SmScO3 [Pnma] by r2SCAN -> cell volume V 253.8 Å³, number of formula units Z 4
V2CrGe [P42/mmc] by r2SCAN -> cell volume V 103.7 Å³, number of formula units Z 2